With HSE06+D3, we obtain for cotunnite-type lead bromide (space group #62) a magnetic moment of 0.00 μB/formula unit. With r2SCAN, we obtain for KAuTe (space group Cmcm) a magnetic moment of 0.00 μB per formula unit. Calculations on CoPdNi4 (space group #216) with WC (remark: doubtful; another spin order may be lower) yield a total magnetic moment per formula unit of 4.50 μB. Calculations on LiRu2Os3B9 (space group #189) with r2SCAN yield a magnetic moment of 0.00 μB per formula unit. With r2SCAN, we obtain for K2Sr2Mg5TiSnSb6TeO30 (space group #143) a magnetic moment of 0.00 μB/formula unit. Calculations on SrCu2O3 (space group #65) with r²SCAN+U+rVV10 yield a total magnetization per formula unit of 0.00 μ_B. With r²SCAN+rVV10, we obtain for Mg2SnO4 (magnesium orthostannate) (space group #65) a magnetic moment of 0.00 μB per formula unit. Calculations on Be7Al2C2N4 (space group #167) with r2SCAN yield a total magnetic moment per formula unit of 0.00 μB. With PBEsol, we obtain for NaAlF4 (space group C2) a total magnetic moment of 0.00 μB per formula unit. Calculations on Na2CoNiO4 (space group P-3m1) with r2SCAN (remark: another spin order may be lower) yield a magnetic moment of 4.31 μB/formula unit. With r²SCANh, we obtain for CaAl2S4 (calcium thioaluminate) (space group #70) a net magnetic moment of 0.00 μB/formula unit. Calculations on Be2AlF7 (space group #148) with r²SCAN+rVV10 yield a total spin moment of 0.00 μB per formula unit. With r2SCAN, we obtain for LiV2O4 (space group #26) a total magnetic moment per formula unit of 3.00 μB. Calculations on Nd2CuO4 (neodymium cuprate) (space group #139) with HSE06 (remark: doubtful; other calculations of this phase find no net moment) yield a magnetic moment of 5.00 μB/formula unit. Calculations on Ca2SnS4 (space group Cmmm) with r2SCAN yield a magnetic moment of 0.00 μB per formula unit. Calculations on CsCuHgTe2 (space group #119) with r2SCAN yield a net magnetic moment of 0.00 μB per formula unit. With PBEsol, we obtain for TbIG (terbium iron garnet) (remark: 4f moments left out) a magnetic moment of 5.0 μB/formula unit. With PBEsol, we obtain for Tl2Te (space group Fm-3m) a total magnetic moment per formula unit of 0.00 μB. With PBEsol, we obtain for MgSc3Mn2 (space group #123) (remark: another spin order may be lower) a magnetic moment per formula unit of 3.02 μB. Calculations on Sr2Cu2CoO2Se2 (space group I4/mmm) with r2SCAN yield a total magnetic moment per formula unit of 0.00 μB. Calculations on Ti3Mo3Ir2 (space group R32) with LDA yield a total spin moment of 0.00 μB per formula unit. Calculations on Rb2B2S3O13 (space group C2) with r2SCAN yield a total spin moment of 0.00 μB per formula unit. With HSE06, we obtain for In3Al5O12 (space group Ia-3d) a magnetic moment of 0.00 μB per formula unit. With LDA, we obtain for NiSiO3 (nickel metasilicate) (space group #161) (remark: another spin order may be lower) a total spin moment per formula unit of 2.00 μB.